{"formula": "Cu2ICl", "sg": "P4/nmm", "xc": "r2SCAN+D4", "net magnetic moment [μB/formula unit]": 0.00}
{"formula": "ErHf2B6", "sg": "P6/mmm, No. 191", "xc": "PBE", "remark": "4f moments left out", "net magnetic moment [μB/formula unit]": 0.00}
{"formula": "BaAu2O4", "sg": "I41/a, No. 88", "xc": "HSE06", "net magnetic moment [μB/formula unit]": 0.00}
{"formula": "ScTa3", "sg": "Fm-3m, No. 225", "xc": "r²SCAN", "net magnetic moment [μB/formula unit]": 0.00}